Simulation summary

We ran r²SCAN on NbO in Pm-3m (+2% biaxial strain in the (110) plane) and found that its lowest optical phonon at the zone centre (negative if imaginary) is 101.0 cm⁻¹.
We ran r²SCAN on orthorhombic Ca3Ru in Pnma and found that its calculated band gap is 0.0 eV.
When Ti2FeRh5 in Pbam is calculated with r²SCAN, the states at the Fermi level per eV per atom of its element (Ti 3d) is 0.43, the states at the Fermi level per eV per atom of its element (Fe 3d) is 0.43 and the states at the Fermi level per eV per atom of its element (Rh 4d) is 0.58.
When cubic NiGaAs in F-43m is calculated with r²SCAN, the bulk modulus is 122 GPa.
We ran r²SCAN on hexagonal SrAuGa in P6_3/mmc and found that its permittivity at 633 nm (ε1) is -9.9 and its permittivity at 633 nm (ε2) is 12.
We ran r2SCAN+U on the (1 -1 1) facet of rhodonite (MnSiO3) (outermost layer O (out of MnO2), subsurface Mn (out of MnSiO2), O (out of MnO), Mn (out of MnO), SiO2 (out of MnSiO2), O, MnO (out of MnO2) and MnSiO) and found that its outer atoms move out from slab middle (O) is -0.10 Å.
We ran r²SCAN on LaIrZn3 in Cmcm and found that its width of hyperbolic range is 0.00 eV and its mean interband ε2 from 800 to 2500 nm is 45.
We ran r²SCAN on rhombohedral SrPdF6 in R-3 and found that its electrons per atom (filled shells, Pd 4d) is 7.5, its band centre from the valence band top (filled shells, Pd 4d) is -3.29 eV, its electrons per atom (filled shells, F 2p) is 5.6 and its band centre from the valence band top (filled shells, F 2p) is -2.59 eV.
We ran r²SCAN on V2IrN in R-3m and found that its resistivity times mean free path along worst axis is 16.7 ×10⁻¹⁶ Ω m².
When rhombohedral SrThN2 in R-3m is calculated with r2SCANh, the calculated band gap is 1.8 eV.
When monoclinic C3H8CaNO7P in P2_1 is calculated with r2SCAN+rVV10 (remark: without LO-TO splitting), the highest zone-center phonon is 3509 cm⁻¹.
We ran r²SCAN on rhombohedral Y3Ir8In in R3m and found that its colour CIELAB (L*) is 86, its colour CIELAB (a*) is 0.00, its colour CIELAB (b*) is 6 and its colour CIELAB (C*) is 6.
When cubic KBaBi in F-43m is calculated with PET-OMat-S+D3(BJ) (machine-learned potential), the lowest optical phonon at the zone centre (negative if imaginary) is 81.76 cm⁻¹, the mean lattice thermal conductivity at 300 K is 2.675 W/(m K) and the mean lattice thermal conductivity at 300 K with a single isotope of each element is 2.679 W/(m K).
When triclinic RbGe2SbCl8 in P-1 is calculated with r2SCAN+rVV10, the field gradient Vzz (Rb) is -3.60 ×10²¹ V/m², the field gradient's asymmetry (Rb) is 0.34, the quadrupole coupling size (Rb) is 11.6 MHz, the highest NQR line (Rb) is 5.92 MHz, the field gradient Vzz (Ge) is -15.3 ×10²¹ V/m² and the field gradient's asymmetry (Ge) is 0.15.
When YPSe3S in P-1 is calculated with r2SCAN+rVV10, the elastic constant (C44) is 7.5 GPa, the elastic constant (C55) is 13.4 GPa, the elastic constant (C66) is 14.7 GPa, the elastic constant (C14) is 2.8 GPa, the elastic constant (C15) is -5.8 GPa and the elastic constant (C16) is -9.4 GPa.
When the (112) surface of tetragonal scheelite BiVO4 in I41/a (ending in O over O, from the bulk band edges) is calculated with HSE06, the surface ionization energy is 7.6 eV.